Computed values

At the r²SCAN level, tetragonal Sr2RhTaO6 (strontium rhodium tantalum oxide) in I4/m, no. 87 shows a calculated band-gap energy of 1.6 eV.